We ran r2SCAN on K$_2$FeSe$_2$ in #72 and found that its unit cell volume (Z = 4) is 579.4 Å³.
When Ba$_2$Ge in #62 is calculated with HSE06, the unit cell volume is 472.0 Å³, the number of atoms in the cell is 12 and the volume per atom is 39.33 Å³.
When MoFe2B4 in Immm is calculated with PBE, the unit-cell volume is 116.2 Å³ and the number of formula units Z is 2.
When AcZr$_2$F$_{11}$ in #72 is calculated with r2SCAN, the unit cell volume is 924.0 Å³, the number of atoms in the cell is 56 and the volume per atom is 16.50 Å³.
We ran MACE-MPA-0 (machine-learned potential) on CdCu$_2$SiSe$_4$ in #121 and found that its unit cell volume is 371.5 Å³, its number of atoms in the cell is 16 and its volume per atom is 23.22 Å³.
We ran PBEsol on LaPdAuSn$_2$ in #129 and found that its conventional cell volume is 228.2 Å³, its number of atoms in the cell is 10 and its volume per atom is 22.82 Å³.
We ran SevenNet-0 (machine-learned potential) on Sc$_2$TiAs$_3$ in #139 and found that its volume of the unit cell is 232.5 Å³ and its number of formula units Z is 2.
We ran r2SCAN on Ca2CdO3 in C2/m and found that its cell volume (Z = 4) is 323.3 Å³.